DFT results

Task: estimate the r²SCAN result for MgSO4 (Cmcm).
Answer: strongest infrared line wavenumber 1036 cm⁻¹, intensity of the strongest IR band 895 km/mol, sum of IR intensities 3711 km/mol and maximum polar LO phonon wavenumber 1301 cm⁻¹

Task: estimate the r²SCAN result for CdSb-type zinc monoarsenide.
Answer: strongest infrared line wavenumber 224 cm⁻¹, intensity of the strongest IR band 103 km/mol, sum of IR intensities 395 km/mol and maximum polar LO phonon wavenumber 244 cm⁻¹

Task: estimate the r²SCAN result for Rb2ZnH4 (Pnma).
Answer: strongest infrared line wavenumber 651 cm⁻¹, intensity of the strongest IR band 1262 km/mol, sum of IR intensities 7217 km/mol and maximum polar LO phonon wavenumber 1559 cm⁻¹

Q: What does r²SCAN give for ZnGeO3 (Pnma)?
A: The strongest infrared line wavenumber is 417 cm⁻¹, the intensity of the strongest IR band is 542 km/mol, the sum of IR intensities is 3841 km/mol and the maximum polar LO phonon wavenumber is 780 cm⁻¹.

Q: What does r2SCAN+U and HSE06 give for CaLaFeCrO6 (Pc)?
A: The strongest infrared line wavenumber is 224 cm⁻¹, the intensity of the strongest IR band is 1438 km/mol, the sum of IR intensities is 14620 km/mol and the maximum polar LO phonon wavenumber is 742 cm⁻¹.

Q: What does r²SCAN give for alpha-Ga4GeO8?
A: The strongest infrared line wavenumber is 392 cm⁻¹, the intensity of the strongest IR band is 1872 km/mol, the sum of IR intensities is 8720 km/mol and the maximum polar LO phonon wavenumber is 812 cm⁻¹.

Task: estimate the r²SCAN result for KScF4 (potassium scandium tetrafluoride) (C2/m).
Answer: strongest infrared line wavenumber 486 cm⁻¹, intensity of the strongest IR band 375 km/mol, sum of IR intensities 2062 km/mol and maximum polar LO phonon wavenumber 635 cm⁻¹

Q: What does r2SCAN+rVV10 and r2SCAN give for P-copper tungsten sulfide?
A: The strongest infrared line wavenumber is 445 cm⁻¹, the intensity of the strongest IR band is 414 km/mol, the sum of IR intensities is 500 km/mol and the maximum polar LO phonon wavenumber is 456 cm⁻¹.

Task: estimate the r2SCAN+U and HSE06 result for Sr4MnTiO8 (Cmmm).
Answer: strongest infrared line wavenumber 384 cm⁻¹, intensity of the strongest IR band 3633 km/mol, sum of IR intensities 17979 km/mol and maximum polar LO phonon wavenumber 750 cm⁻¹

Q: What does r2SCAN and PBEsol+U give for stannite-type Cu2FeGeSe4?
A: The strongest infrared line wavenumber is 246 cm⁻¹, the intensity of the strongest IR band is 288 km/mol and the sum of IR intensities is 716 km/mol.

Q: What does r2SCAN+rVV10 and r2SCAN give for RbPt2Se3 (R-3m)?
A: The strongest infrared line wavenumber is 228 cm⁻¹, the intensity of the strongest IR band is 103 km/mol, the sum of IR intensities is 219 km/mol and the maximum polar LO phonon wavenumber is 232 cm⁻¹.

Task: estimate the r2SCAN+rVV10 and r2SCAN result for Ba4SnTe5 (I4).
Answer: strongest infrared line wavenumber 42 cm⁻¹, intensity of the strongest IR band 395 km/mol, sum of IR intensities 1708 km/mol and maximum polar LO phonon wavenumber 145 cm⁻¹

Q: What does r2SCAN+rVV10 and r2SCAN give for CaSn2Te3 (Immm)?
A: The strongest infrared line wavenumber is 23 cm⁻¹, the intensity of the strongest IR band is 1454 km/mol, the sum of IR intensities is 3801 km/mol and the maximum polar LO phonon wavenumber is 189 cm⁻¹.

Task: estimate the r²SCAN result for Ba4Ir3TaO12 (R-3m).
Answer: strongest infrared line wavenumber 558 cm⁻¹, intensity of the strongest IR band 6223 km/mol, sum of IR intensities 23028 km/mol and maximum polar LO phonon wavenumber 735 cm⁻¹

Q: What does r²SCAN give for Ba6Mg7F26 (Immm)?
A: The strongest infrared line wavenumber is 451 cm⁻¹, the intensity of the strongest IR band is 847 km/mol, the sum of IR intensities is 9700 km/mol and the maximum polar LO phonon wavenumber is 583 cm⁻¹.

Q: What does r²SCAN give for Zn(OH)F (zinc hydroxide fluoride) (Pnma)?
A: The strongest infrared line wavenumber is 3684 cm⁻¹, the intensity of the strongest IR band is 503 km/mol, the sum of IR intensities is 1586 km/mol and the maximum polar LO phonon wavenumber is 3719 cm⁻¹.